Task: estimate the r2SCAN+rVV10 result for Pnma SrZrO3(010) on I41/amd Mo2N(001) (remark: this method missed its lab check).
Answer: out-of-plane high-frequency dielectric constant of the film 4.25